DFT results

compound	space group	functional	remark	result
Ta$_{2}$SrCaO$_{6}$	P4/mmm	r²SCAN	-	volume of the conventional unit cell (10 atoms) 129.1 Å³
Cu$_{4}$Pt$_{3}$	I4/mmm	PBEsol	-	volume of the conventional unit cell 181.3 Å³; number of atoms in the cell 14; volume per atom 12.95 Å³
ZnCd$_{2}$S$_{3}$	P6$_{3}$mc	PET-MAD-S 1.6 (machine-learned potential)	-	volume of the conventional unit cell 280.5 Å³; number of formula units Z 2
Ga5Sb4As	R3m	SevenNet-l3i5 (machine-learned potential)	-	volume of the conventional unit cell (hexagonal axes) 842.2 Å³; number of atoms in the cell 30; volume per atom 28.07 Å³
Hg2Zn2S3Te	Cm	r²SCAN	-	volume of the conventional unit cell 397.0 Å³; number of formula units Z 2; volume per atom 24.81 Å³
Cd$_{2}$Zn$_{6}$SeTe$_{7}$	Pmm2	r²SCAN	-	volume of the conventional unit cell 470.9 Å³; number of atoms in the cell 16; volume per atom 29.43 Å³
1T-SnSSe	-	PBE+D3(BJ)	-	volume of the conventional unit cell (3 atoms) 71.74 Å³; volume per atom 23.91 Å³
LuCa$_{3}$NP$_{2}$	Immm	MACE-MPA-0 (machine-learned potential)	-	volume of the conventional unit cell 305.1 Å³; number of formula units Z 2
Al$_{3}$Mn$_{2}$Ir	P4/mmm	PBEsol	-	volume of the conventional unit cell 76.27 Å³; number of formula units Z 1; volume per atom 12.71 Å³
W$_{5}$Rh$_{3}$Bi$_{3}$O$_{24}$	P1	r²SCAN	-	volume of the conventional unit cell 444.9 Å³; number of atoms in the cell 35
MnNi7	Fm-3m	r²SCAN	-	volume of the conventional unit cell (32 atoms) 346.6 Å³; volume per atom 10.83 Å³
AgPd5AlGa	I4mm	PBEsol	-	volume of the conventional unit cell (16 atoms) 232.5 Å³
LiGa2PN4	I-4	r²SCAN	-	volume of the conventional unit cell 162.2 Å³; number of formula units Z 2
GeC	R3m	PBEsol+D3(BJ)	-	volume of the conventional unit cell (hexagonal axes) 643.3 Å³; number of atoms in the cell 54
BiSeI	P21/m	HSE06+D3(BJ)	-	volume of the conventional unit cell (6 atoms) 200.0 Å³
MoNbSe$_{4}$	Amm2	GFN1-xTB (tight binding)	doubtful: it relaxed to a cell whose proportions differ from the given one's by over 8%	volume of the conventional unit cell (12 atoms) 225.3 Å³; volume per atom 18.77 Å³